Calculated properties

Calculations on CaAg2AlSe4 in I222 with r2SCAN yield a volume of the unit cell of 382.4 Å³, a number of atoms in the cell of 16 and a volume per atom of 23.90 Å³.